{"formula": "monoclinic C₂H₁₀Cr₂N₂O₇", "sg": "C2/c, monoclinic", "xc": "r2SCAN+U+rVV10", "elastic stiffness C11 [GPa]": 64.1, "elastic stiffness C12 [GPa]": 16.4, "elastic stiffness C13 [GPa]": 27.3, "elastic stiffness C22 [GPa]": 64.7, "elastic stiffness C23 [GPa]": 10.4, "elastic stiffness C33 [GPa]": 40.9}
{"formula": "tetragonal MgRhIn₄", "sg": "I4/mcm, tetragonal", "xc": "r2SCAN", "elastic stiffness C11 [GPa]": 93.9, "elastic stiffness C12 [GPa]": 59.4, "elastic stiffness C13 [GPa]": 56.5, "elastic stiffness C33 [GPa]": 111, "elastic stiffness C44 [GPa]": 17.2, "elastic stiffness C66 [GPa]": 25.6}
{"formula": "tetragonal CoNiPt₂", "sg": "P4/mmm, tetragonal", "xc": "r2SCAN", "elastic stiffness C11 [GPa]": 335, "elastic stiffness C12 [GPa]": 180, "elastic stiffness C13 [GPa]": 176, "elastic stiffness C33 [GPa]": 301, "elastic stiffness C44 [GPa]": 134, "elastic stiffness C66 [GPa]": 151}
{"formula": "tetragonal CaCo₂GeSi", "sg": "I4mm, tetragonal", "xc": "r2SCAN", "elastic stiffness C11 [GPa]": 235, "elastic stiffness C12 [GPa]": 72.3, "elastic stiffness C13 [GPa]": 64.2, "elastic stiffness C33 [GPa]": 159, "elastic stiffness C44 [GPa]": 84.5, "elastic stiffness C66 [GPa]": 100}
{"formula": "Ti2NiPd9", "sg": "P4/mmm", "xc": "r2SCAN", "elastic stiffness C11 [GPa]": 239, "elastic stiffness C12 [GPa]": 158, "elastic stiffness C13 [GPa]": 158, "elastic stiffness C33 [GPa]": 240, "elastic stiffness C44 [GPa]": 106, "elastic stiffness C66 [GPa]": 108}
{"formula": "Y3Al11", "sg": "Immm", "xc": "r2SCAN", "elastic stiffness C44 [GPa]": 40.5, "elastic stiffness C55 [GPa]": 55.3, "elastic stiffness C66 [GPa]": 54.3}
{"formula": "C7H13NO2", "sg": "P-1", "xc": "r2SCAN+rVV10", "elastic stiffness C11 [GPa]": 38.2, "elastic stiffness C12 [GPa]": 9.3, "elastic stiffness C13 [GPa]": 9.2, "elastic stiffness C22 [GPa]": 35.3, "elastic stiffness C23 [GPa]": 5.7, "elastic stiffness C33 [GPa]": 32.4}
{"formula": "monoclinic VSbSe₄", "sg": "C2/m, monoclinic", "xc": "r2SCAN+rVV10", "elastic stiffness C11 [GPa]": 32.3, "elastic stiffness C12 [GPa]": 11.1, "elastic stiffness C13 [GPa]": 18.0, "elastic stiffness C22 [GPa]": 111, "elastic stiffness C23 [GPa]": 29.5, "elastic stiffness C33 [GPa]": 127}
{"formula": "BaPd2Au3", "sg": "P6/mmm", "xc": "r2SCAN", "elastic stiffness C11 [GPa]": 143, "elastic stiffness C12 [GPa]": 78.0, "elastic stiffness C13 [GPa]": 83.3, "elastic stiffness C33 [GPa]": 194, "elastic stiffness C44 [GPa]": 45.1}
{"formula": "monoclinic Ag₂AuSn₄", "sg": "C2/m, monoclinic", "xc": "r2SCAN", "elastic stiffness C44 [GPa]": 20.4, "elastic stiffness C55 [GPa]": 13.6, "elastic stiffness C66 [GPa]": 17.2, "elastic stiffness C15 [GPa]": -6.2, "elastic stiffness C25 [GPa]": -5.4, "elastic stiffness C35 [GPa]": -4.3}
{"formula": "tetragonal CaRu₂SiP", "sg": "I4mm, tetragonal", "xc": "r2SCAN", "elastic stiffness C11 [GPa]": 273, "elastic stiffness C12 [GPa]": 108, "elastic stiffness C13 [GPa]": 72.8, "elastic stiffness C33 [GPa]": 155, "elastic stiffness C44 [GPa]": 75.4, "elastic stiffness C66 [GPa]": 136}
{"formula": "orthorhombic CrMnB₂", "sg": "Amm2, orthorhombic", "xc": "r2SCAN", "elastic stiffness C11 [GPa]": 531, "elastic stiffness C12 [GPa]": 138, "elastic stiffness C13 [GPa]": 109, "elastic stiffness C22 [GPa]": 474, "elastic stiffness C23 [GPa]": 134, "elastic stiffness C33 [GPa]": 560}
{"formula": "Ag2NiRhO4", "sg": "P2/m", "xc": "r2SCAN+U", "elastic stiffness C44 [GPa]": 13.5, "elastic stiffness C55 [GPa]": 13.9, "elastic stiffness C66 [GPa]": 58.1, "elastic stiffness C15 [GPa]": 2.1, "elastic stiffness C25 [GPa]": -1.4, "elastic stiffness C35 [GPa]": -1.9}
{"formula": "Ba3Sn2MoO9", "sg": "C2/m", "xc": "r2SCAN+U", "elastic stiffness C46 [GPa]": 11.2}
{"formula": "Pr(SO4)Cl", "sg": "P21/c", "xc": "r2SCAN", "elastic stiffness C11 [GPa]": 113, "elastic stiffness C12 [GPa]": 47.3, "elastic stiffness C13 [GPa]": 42.8, "elastic stiffness C22 [GPa]": 116, "elastic stiffness C23 [GPa]": 43.0, "elastic stiffness C33 [GPa]": 79.9}
{"formula": "tetragonal Y₄AsSe₃", "sg": "I4/mmm, tetragonal", "xc": "r2SCAN", "elastic stiffness C11 [GPa]": 205, "elastic stiffness C12 [GPa]": 24.5, "elastic stiffness C13 [GPa]": 24.3, "elastic stiffness C33 [GPa]": 188, "elastic stiffness C44 [GPa]": 28.1, "elastic stiffness C66 [GPa]": 28.1}
{"formula": "rhombohedral SrMg₂Ag₂Ga₂", "sg": "R3̄m, rhombohedral", "xc": "r2SCAN", "elastic stiffness C11 [GPa]": 105, "elastic stiffness C12 [GPa]": 42.3, "elastic stiffness C13 [GPa]": 22.3, "elastic stiffness C33 [GPa]": 53.8, "elastic stiffness C44 [GPa]": 19.2, "elastic stiffness C14 [GPa]": 11.0}
{"formula": "monoclinic NiRhPd₂", "sg": "Cm, monoclinic", "xc": "r2SCAN", "elastic stiffness C44 [GPa]": 104, "elastic stiffness C55 [GPa]": 77.5, "elastic stiffness C66 [GPa]": 73.1, "elastic stiffness C15 [GPa]": 27.6, "elastic stiffness C25 [GPa]": 15.3, "elastic stiffness C35 [GPa]": -24.8}
{"formula": "orthorhombic BaSb₂Xe₅F₂₂", "sg": "Fmmm, orthorhombic", "xc": "r2SCAN", "remark": "elastically unstable", "elastic stiffness C44 [GPa]": 8.7, "elastic stiffness C55 [GPa]": 9.7, "elastic stiffness C66 [GPa]": -1.6}
{"formula": "triclinic Sr₇V₄Te₁₂O₄₁", "sg": "P1̄, triclinic", "xc": "r2SCAN", "elastic stiffness C44 [GPa]": 20.1, "elastic stiffness C55 [GPa]": 28.1, "elastic stiffness C66 [GPa]": 12.3, "elastic stiffness C14 [GPa]": -1.5, "elastic stiffness C15 [GPa]": 0.2, "elastic stiffness C16 [GPa]": -0.6}
{"formula": "orthorhombic SrAg₅Zn₂", "sg": "Immm, orthorhombic", "xc": "r2SCAN", "elastic stiffness C44 [GPa]": 10.2, "elastic stiffness C55 [GPa]": 30.4, "elastic stiffness C66 [GPa]": 19.2}
{"formula": "monoclinic Y₃ZnGa₃", "sg": "C2/m, monoclinic", "xc": "r2SCAN", "elastic stiffness C44 [GPa]": 70.8, "elastic stiffness C55 [GPa]": 49.1, "elastic stiffness C66 [GPa]": 55.3, "elastic stiffness C15 [GPa]": 1.5, "elastic stiffness C25 [GPa]": 3.5, "elastic stiffness C35 [GPa]": 2.5}
{"formula": "monoclinic BiVO₃", "sg": "P2₁/c, monoclinic", "xc": "r2SCAN+U", "elastic stiffness C44 [GPa]": 92.5, "elastic stiffness C55 [GPa]": 63.8, "elastic stiffness C66 [GPa]": 73.0, "elastic stiffness C15 [GPa]": 10.9, "elastic stiffness C25 [GPa]": -1.6, "elastic stiffness C35 [GPa]": -0.3}
{"formula": "orthorhombic Mg₁₄AlBi", "sg": "Amm2, orthorhombic", "xc": "r2SCAN", "elastic stiffness C11 [GPa]": 74.5, "elastic stiffness C12 [GPa]": 25.2, "elastic stiffness C13 [GPa]": 25.8, "elastic stiffness C22 [GPa]": 68.4, "elastic stiffness C23 [GPa]": 30.3, "elastic stiffness C33 [GPa]": 69.4}